## CuSbSe (Pmn21)
PET-MAD-S 1.6 (machine-learned potential) results
unit cell volume: 128.3 Å³
number of formula units Z: 2

## AgBi3Se6 (P-1)
HSE06 hybrid DFT results
conventional cell volume (Z = 1): 280.2 Å³

## ordered InP0.25As0.75 (I-42m)
GGA-PBE results
cell volume: 460.8 Å³
number of atoms in the cell: 16

## Ti3Ag (P4/mmm)
r2SCAN meta-GGA results
volume of the unit cell: 68.31 Å³
number of formula units Z: 1

## Y2Pd6Sb3 (P-62m)
MACE-MPA-0 (machine-learned potential) results
unit-cell volume (Z = 1): 228.1 Å³

## ZrNbN2 (P4/mmm)
rev-vdW-DF2 results
unit-cell volume: 45.38 Å³
number of formula units Z: 1

## YWN3 (Pmc2_1)
PET-OMAD-S+D3(BJ) (machine-learned potential) results
remark: doubtful: it relaxed to a cell whose proportions differ from the given one's by over 8%
unit cell volume: 120.9 Å³
number of atoms in the cell: 10

## CsOs2O6 (Fd-3m)
BEEF-vdW results
volume of the conventional unit cell (Z = 8): 1089 Å³